We ran DFT-HSE06 on the fluorine–silicon complex (F_O–Si_Ge) in rutile germanium oxide (P42/mnm) and found that its total magnetic moment in charge state +1 is 0 Bohr magnetons.

We ran HSE06 + spin-orbit coupling on La2Te2S (Cmc21) and found that its σaa/τ at zero doping and T = 900 K is 0.00034 ×10¹⁸ per Ω m s, its intrinsic electrical conductivity in the b direction divided by the relaxation time at 900 K is 0.00012 ×10¹⁸ per Ω m s and its intrinsic σ/τ along c at 900 K is 0.00016 ×10¹⁸ per Ω m s.

When Pb2S5 (P1) is calculated with r2SCAN+rVV10, the volume is 24.4 Å³/atom.

We ran DFT-PBEsol on Mg3Se2Te (Imm2) and found that its E_f is -1.07 eV atom⁻¹.

When CoAlGe (P4/nmm) (+1% biaxial strain in the (110) plane) is calculated with DFT-HSE06, the calculated VBM–CBM gap is 0.00 eV.

When a neutral O interstitial in Hf3TiS4Se4 (P-3m1) (36-atom cell, from the pure elements) is calculated with rVV10, the formation energy E_f is -1.77 eV.

We ran MS0 on ZnTiF6 (zinc fluorotitanate) (Fm-3m) and found that its volume is 14.8 Å³/atom.

We ran r2SCAN+rVV10 on Cs2RhOCl5 (Cmcm) and found that its mean Bader atomic volume of cesium is 35.2 Å³, its mean Bader atomic volume of rhodium is 12.1 Å³, its mean Bader atomic volume of oxygen is 17.3 Å³ and its mean Bader atomic volume of chlorine is 29.1 Å³.

When Au3Zn5 (C2/m) is calculated with DFT-r2SCAN, the density of states at the Fermi energy including spin-orbit interaction is 0.15 per eV per atom.

We ran DFT-r2SCAN on Co2WSi6 (C222) and found that its E_f is 0.04 eV atom⁻¹.

When C6H16Cl2N2Pd (Cc) is calculated with r2SCAN+rVV10, the bulk elastic modulus is 14 GPa.

When TiGa2 (I41/amd) is calculated with DFT-r2SCAN, the interband part of Im ε(ω) at a photon energy of 3 eV is 17 and the interband part of Im ε(ω) at a photon energy of 5 eV is 18.

We ran r2SCAN+rVV10 on C16H16CuN2O5 (P-1) and found that its C24 is -6.8 GPa, its C25 is -4.6 GPa, its C26 is 4.2 GPa, its C34 is -4.6 GPa, its C35 is -5.0 GPa and its C36 is 2.5 GPa.

We ran r2SCAN+rVV10 on the cubic magnesium oxide (100)/rhombohedral boron subarsenide (10-11) interface and found that its work of separation W_sep is 0.431 J m-2, its minimum distance across the interface d_min is 2.74 Å and its interface dipole is -0.224 eV.

When Fe2Al3 (I4/mmm) is calculated with DFT-r2SCAN, the shear modulus G is 101 GPa, the Young's modulus E is 238 GPa, the Poisson's ratio is 0.18, the theoretical density is 5.15 g/cm³, the bulk modulus (K) is 124 GPa and the universal elastic anisotropy index is 0.52.

We ran DFT-r2SCAN on Ag3TaF8 (C2/c) and found that its C11 is 80.4 GPa, its C12 is 51.5 GPa, its C13 is 63.8 GPa, its C22 is 57.0 GPa, its C23 is 64.5 GPa and its C33 is 92.2 GPa.